NaSbO2 in C2/c by DFT-PBE => volume of the unit cell (16 atoms) 260.3 Å³
TiLaSbO$_6$ in P312 by DFT-r2SCAN => volume of the unit cell 122.7 Å³, number of atoms in the cell 9
Cs3PSeS2 in Cm by SevenNet-0 (machine-learned potential) => volume of the unit cell (14 atoms) 548.0 Å³
BeBaSiO$_4$ in R3 by DFT-r2SCAN => volume of the unit cell (hexagonal axes) 286.7 Å³, number of formula units Z 3, volume per atom 13.65 Å³
MoZrHfN$_3$ in I4mm by MACE-MPA-0 (machine-learned potential) => volume of the unit cell (12 atoms) 138.1 Å³
Th2BI2 in R-3m by rev-vdW-DF2 => volume of the unit cell (hexagonal axes) 460.8 Å³, number of formula units Z 3, volume per atom 30.72 Å³
Al$_4$Cd$_3$ZnMg$_4$ in P-43m by DFT-HSE06 => volume of the unit cell 263.6 Å³, number of formula units Z 1
Cu$_3$AgSe$_3$ in R-3 by DFT-r2SCAN => volume of the unit cell (hexagonal axes, Z = 6) 800.9 Å³
Lu2Fe21B6 in Fm-3m by DFT-PBE => volume of the unit cell 1259 Å³, number of atoms in the cell 116, volume per atom 10.85 Å³
Cd$_4$SeS$_3$ in P-43m by revPBE => volume of the unit cell (8 atoms) 220.4 Å³
Hf$_3$SnO$_8$ in C2/m by DFT-PBE => volume of the unit cell (Z = 2) 304.8 Å³
CoRuWSi$_3$ in Pmm2 by DFT-r2SCAN => volume of the unit cell (6 atoms) 87.58 Å³
MnMgBi$_2$O$_6$ in P2$_1$/c by r²SCAN+U => volume of the unit cell 472.0 Å³, number of formula units Z 4
Pb2CdS2Se in Imm2 by DFT-HSE06 => volume of the unit cell (Z = 2) 305.8 Å³
beta-CuRbC$_2$ by PET-MAD-S 1.6+D3(BJ) (machine-learned potential) => volume of the unit cell (Z = 1) 97.29 Å³
Al$_3$InP$_3$N in P3m1 by MACE-MPA-0 (machine-learned potential) => volume of the unit cell (Z = 1) 155.7 Å³
LaTaSbO6 in P312 by CHGNet 0.3.0 (machine-learned potential) => volume of the unit cell (9 atoms) 135.4 Å³
Y$_6$P$_5$Br in C2/m by DFT-r2SCAN => volume of the unit cell (24 atoms) 556.8 Å³
CrF3 in R-3c by DFT-PBEsol => volume of the unit cell (hexagonal axes) 278.4 Å³, number of formula units Z 6, volume per atom 11.60 Å³
TiCdBaSe$_4$ in P2$_1$/m by DFT-r2SCAN => volume of the unit cell 411.6 Å³, number of formula units Z 2, volume per atom 29.40 Å³
Cd4ZnSeTe4 in R3m by DFT-r2SCAN => volume of the unit cell (hexagonal axes) 977.5 Å³, number of formula units Z 3
NbMoC2 in P63/mmc by DFT-r2SCAN => volume of the unit cell 85.84 Å³, number of formula units Z 2
Y$_3$LaSb$_2$Se$_2$ in Pm by r²SCAN+SOC => volume of the unit cell (8 atoms) 224.9 Å³
In$_2$ZnTe$_2$Se$_2$ in C2 by DFT-r2SCAN => volume of the unit cell 434.4 Å³, number of formula units Z 2